First-principles data

With r²SCAN, we obtain for Ti2TaB6 (P6/mmm) a partial DOS of Ti 3d states at E_F per eV and Ti atom of 0.58, a partial DOS of Ta 5d states at E_F per eV and Ta atom of 0.39 and a partial DOS of B 2p states at E_F per eV and B atom of 0.057.
With r²SCAN, we obtain for Y5Rh4Ga (P4/mmm) a partial DOS of Y 4d states at E_F per eV and Y atom of 0.35, a partial DOS of Rh 4d states at E_F per eV and Rh atom of 0.41, a partial DOS of Ga 4s states at E_F per eV and Ga atom of 0.037 and a partial DOS of Ga 4p states at E_F per eV and Ga atom of 0.40.
With r²SCAN, we obtain for ZrTi2Ni2Pd2As4 (Pm) a partial DOS of Zr 4d states at E_F per eV and Zr atom of 0.26, a partial DOS of Ti 3d states at E_F per eV and Ti atom of 0.47, a partial DOS of Ni 3d states at E_F per eV and Ni atom of 0.19, a partial DOS of Pd 4d states at E_F per eV and Pd atom of 0.087, a partial DOS of As 4s states at E_F per eV and As atom of 0.005 and a partial DOS of As 4p states at E_F per eV and As atom of 0.072.
Calculations on Ta4Nb3Pt (P4/mmm) with r²SCAN yield a partial DOS of Ta 5d states at E_F per eV and Ta atom of 0.51, a partial DOS of Nb 4d states at E_F per eV and Nb atom of 0.61 and a partial DOS of Pt 5d states at E_F per eV and Pt atom of 0.18.
With r2SCAN+rVV10, we obtain for Pd5InSe2 (I4/mmm) a partial DOS of Pd 4d states at E_F per eV and Pd atom of 0.38, a partial DOS of In 5s states at E_F per eV and In atom of 0.063, a partial DOS of In 5p states at E_F per eV and In atom of 0.091 and a partial DOS of Se 4p states at E_F per eV and Se atom of 0.67.
Calculations on KCeAgTe4 (Pmmn) with r2SCAN+rVV10 yield a partial DOS of Ag 4d states at E_F per eV and Ag atom of 0.17, a partial DOS of Ce 5d states at E_F per eV and Ce atom of 0.034, a partial DOS of Ce 4f states at E_F per eV and Ce atom of 0.54, a partial DOS of Te 5s states at E_F per eV and Te atom of 0.011 and a partial DOS of Te 5p states at E_F per eV and Te atom of 0.35.
With r²SCAN, we obtain for La2Pd6Si (Immm) a partial DOS of La 5d states at E_F per eV and La atom of 0.26, a partial DOS of La 4f states at E_F per eV and La atom of 0.033, a partial DOS of Pd 4d states at E_F per eV and Pd atom of 0.12 and a partial DOS of Si 3p states at E_F per eV and Si atom of 0.30.
With r²SCAN, we obtain for La2Pd3Zn2 (Cmcm) a partial DOS of La 5d states at E_F per eV and La atom of 0.89, a partial DOS of La 4f states at E_F per eV and La atom of 0.10, a partial DOS of Pd 4d states at E_F per eV and Pd atom of 0.14 and a partial DOS of Zn 3d states at E_F per eV and Zn atom of 0.007.
With r²SCAN, we obtain for NbVFe2Sb2 (Pm) a partial DOS of Nb 4d states at E_F per eV and Nb atom of 0.007, a partial DOS of V 3d states at E_F per eV and V atom of 0.018, a partial DOS of Fe 3d states at E_F per eV and Fe atom of 0.017, a partial DOS of Sb 5s states at E_F per eV and Sb atom of 0.00 and a partial DOS of Sb 5p states at E_F per eV and Sb atom of 0.001.
Calculations on Y4P2SeS (P2/m) with r²SCAN yield a partial DOS of Y 4d states at E_F per eV and Y atom of 0.55, a partial DOS of P 3p states at E_F per eV and P atom of 0.071, a partial DOS of Se 4p states at E_F per eV and Se atom of 0.080 and a partial DOS of S 3p states at E_F per eV and S atom of 0.071.
With r2SCAN+rVV10, we obtain for KUS2 (R-3m) a partial DOS of U 6d states at E_F per eV and U atom of 0.084, a partial DOS of U 5f states at E_F per eV and U atom of 0.29 and a partial DOS of S 3p states at E_F per eV and S atom of 0.027.
Calculations on Mg3Pd4Zn4 (I4/mmm) with r²SCAN yield a partial DOS of Pd 4d states at E_F per eV and Pd atom of 0.18 and a partial DOS of Zn 3d states at E_F per eV and Zn atom of 0.006.